Calculated properties

- β-hafnium nitride bromide, holes: r2SCAN+SOC Seebeck coefficient at 600 K (doping 1e+18 per cm³) 607 μV/K, Seebeck coefficient at 600 K (doping 1e+19 per cm³) 409 μV/K, Seebeck coefficient at 600 K (doping 1e+20 per cm³) 217 μV/K, Seebeck coefficient at 600 K (doping 1e+21 per cm³) 68 μV/K
- LiHSe (lithium hydrogen selenide) (space group Ama2): HSE06 hybrid DFT lowest optical phonon at the zone centre (negative if imaginary) 80.09 cm⁻¹